Task: estimate the r2SCAN+rVV10 shifted to the HSE06 gap result for monoclinic BaAg2SiTe2Se2 (C2).
Answer: calculated onset above band gap 1.19 eV, onset of direct absorption at 10 per μm 2.82 eV, direct absorption at 589 nm 1.3 per μm and efficiency of an ideal solar cell 0.5 μm thick by direct absorption 10.7 %

Q: What does r2SCAN shifted to the HSE06 gap give for hexagonal Y3CuSnS7 (P6_3)?
A: The calculated onset above band gap is 0.22 eV, the onset of direct absorption at 10 per μm is 3.17 eV, the direct absorption at 589 nm is 0.00 per μm and the efficiency of an ideal solar cell 0.5 μm thick by direct absorption is 7.4 %.

Task: estimate the r2SCAN+rVV10 shifted to the HSE06 gap result for Na2MgPuTe4 (P2/m).
Answer: calculated onset above band gap 0.20 eV, onset of direct absorption at 10 per μm 0.71 eV, direct absorption at 589 nm 10 per μm and efficiency of an ideal solar cell 0.5 μm thick by direct absorption 2.8 %

Q: What does r2SCAN+U+rVV10 shifted to the HSE06 gap give for Ti7Br16 (P21/c)?
A: The calculated onset above band gap is 0.16 eV, the onset of direct absorption at 10 per μm is 1.44 eV, the direct absorption at 589 nm is 3.0 per μm and the efficiency of an ideal solar cell 0.5 μm thick by direct absorption is 23.2 %.

Q: What does r2SCAN+rVV10 shifted to the HSE06 gap give for tetragonal FrAmCl3 (I4/mcm)?
A: The calculated onset above band gap is 0.43 eV, the onset of direct absorption at 10 per μm is 2.73 eV, the direct absorption at 589 nm is 0.35 per μm and the efficiency of an ideal solar cell 0.5 μm thick by direct absorption is 15.1 %.

Task: estimate the r2SCAN+rVV10 shifted to the HSE06 gap result for anti-K2NiF4-type K4OBr2.
Answer: calculated onset above band gap 0.49 eV, onset of direct absorption at 10 per μm 5.87 eV, direct absorption at 589 nm 0.00 per μm and efficiency of an ideal solar cell 0.5 μm thick by direct absorption 11.5 %

Q: What does r2SCAN shifted to the HSE06 gap give for trigonal DyHoCF2 (P3m1) (remark: 4f levels left out)?
A: The calculated onset above band gap is 0.19 eV, the onset of direct absorption at 10 per μm is 2.23 eV, the direct absorption at 589 nm is 4.1 per μm and the efficiency of an ideal solar cell 0.5 μm thick by direct absorption is 18.6 %.

Task: estimate the r2SCAN+rVV10 shifted to the HSE06 gap result for tetragonal K10O3I4 (I4/mmm).
Answer: calculated onset above band gap 0.14 eV, onset of direct absorption at 10 per μm 4.91 eV, direct absorption at 589 nm 0.00 per μm and efficiency of an ideal solar cell 0.5 μm thick by direct absorption 10.4 %

Task: estimate the r2SCAN+rVV10 shifted to the HSE06 gap result for Ba3SnS5 (I4/mcm).
Answer: calculated onset above band gap 0.39 eV, onset of direct absorption at 10 per μm 3.35 eV, direct absorption at 589 nm 0.00 per μm and efficiency of an ideal solar cell 0.5 μm thick by direct absorption 3.5 %

Q: What does r2SCAN+U shifted to the HSE06 gap give for Sr18Ni13O42 (P1)?
A: The calculated onset above band gap is 0.36 eV, the onset of direct absorption at 10 per μm is 3.07 eV, the direct absorption at 589 nm is 0.00 per μm and the efficiency of an ideal solar cell 0.5 μm thick by direct absorption is 9.9 %.

Task: estimate the r2SCAN shifted to the HSE06 gap result for orthorhombic CuMgScSe3 (Cmcm).
Answer: calculated onset above band gap 0.18 eV, onset of direct absorption at 10 per μm 2.65 eV, direct absorption at 589 nm 2.9 per μm and efficiency of an ideal solar cell 0.5 μm thick by direct absorption 24.6 %

Q: What does r2SCAN+rVV10 shifted to the HSE06 gap give for orthorhombic InP5 (Pmc2_1)?
A: The calculated onset above band gap is 0.29 eV, the onset of direct absorption at 10 per μm is 1.36 eV, the direct absorption at 589 nm is 37 per μm and the efficiency of an ideal solar cell 0.5 μm thick by direct absorption is 22.5 %.

Task: estimate the r2SCAN+U+rVV10 shifted to the HSE06 gap result for TlMnFeCl6 (P312).
Answer: calculated onset above band gap 0.08 eV, onset of direct absorption at 10 per μm 2.95 eV, direct absorption at 589 nm 1.1 per μm and efficiency of an ideal solar cell 0.5 μm thick by direct absorption 19.2 %

Task: estimate the r2SCAN shifted to the HSE06 gap result for hexagonal calcium monophosphide (CaP) (P-6m2).
Answer: calculated onset above band gap 1.15 eV, onset of direct absorption at 10 per μm 2.26 eV, direct absorption at 589 nm 1.0 per μm and efficiency of an ideal solar cell 0.5 μm thick by direct absorption 8.5 %

Q: What does r2SCAN+U shifted to the HSE06 gap give for triclinic MgV2O4 (P1)?
A: The calculated onset above band gap is 0.50 eV, the onset of direct absorption at 10 per μm is 3.05 eV, the direct absorption at 589 nm is 0.00 per μm and the efficiency of an ideal solar cell 0.5 μm thick by direct absorption is 7.3 %.

Task: estimate the r2SCAN+rVV10 shifted to the HSE06 gap result for C30H18N4O6 (P1).
Answer: calculated onset above band gap 0.05 eV, onset of direct absorption at 10 per μm 2.87 eV, direct absorption at 589 nm 0.00 per μm and efficiency of an ideal solar cell 0.5 μm thick by direct absorption 7.5 %

Task: estimate the r2SCAN shifted to the HSE06 gap result for AuNpO5 (C2/m).
Answer: calculated onset above band gap 0.93 eV, onset of direct absorption at 10 per μm 2.88 eV, direct absorption at 589 nm 0.00 per μm and efficiency of an ideal solar cell 0.5 μm thick by direct absorption 7.4 %

Q: What does r2SCAN+rVV10 shifted to the HSE06 gap give for monoclinic RuHCl5 (C2/c)?
A: The calculated onset above band gap is 0.11 eV, the onset of direct absorption at 10 per μm is 2.45 eV, the direct absorption at 589 nm is 7.7 per μm and the efficiency of an ideal solar cell 0.5 μm thick by direct absorption is 21.3 %.

Task: estimate the r2SCAN+rVV10 shifted to the HSE06 gap result for rhombohedral Cs3La3ZrSe8 (R-3m).
Answer: calculated onset above band gap 0.31 eV, onset of direct absorption at 10 per μm 2.98 eV, direct absorption at 589 nm 0.00 per μm and efficiency of an ideal solar cell 0.5 μm thick by direct absorption 8.7 %

Q: What does r2SCAN+rVV10 shifted to the HSE06 gap give for monoclinic Rb2PuO2Br4 (C2/m)?
A: The calculated onset above band gap is 0.25 eV, the onset of direct absorption at 10 per μm is 2.87 eV, the direct absorption at 589 nm is 0.00 per μm and the efficiency of an ideal solar cell 0.5 μm thick by direct absorption is 13.5 %.

Task: estimate the r2SCAN+rVV10 shifted to the HSE06 gap result for monoclinic AuAmBr6 (C2/m).
Answer: calculated onset above band gap 0.05 eV, onset of direct absorption at 10 per μm 1.36 eV and efficiency of an ideal solar cell 0.5 μm thick by direct absorption 31.3 %

Q: What does r2SCAN shifted to the HSE06 gap give for tetragonal Sr2PtTiO6 (I4/m)?
A: The calculated onset above band gap is 0.33 eV, the onset of direct absorption at 10 per μm is 3.86 eV, the direct absorption at 589 nm is 0.00 per μm and the efficiency of an ideal solar cell 0.5 μm thick by direct absorption is 5.2 %.

Q: What does r2SCAN+rVV10 shifted to the HSE06 gap give for trigonal Zr3Br4Cl2 (P3m1)?
A: The calculated onset above band gap is 0.77 eV, the onset of direct absorption at 10 per μm is 1.97 eV and the efficiency of an ideal solar cell 0.5 μm thick by direct absorption is 12.8 %.

Q: What does r2SCAN shifted to the HSE06 gap give for trigonal Li2Sr3Zn2P4 (P-3m1)?
A: The calculated onset above band gap is 1.01 eV, the onset of direct absorption at 10 per μm is 2.70 eV, the direct absorption at 589 nm is 0.60 per μm and the efficiency of an ideal solar cell 0.5 μm thick by direct absorption is 13.9 %.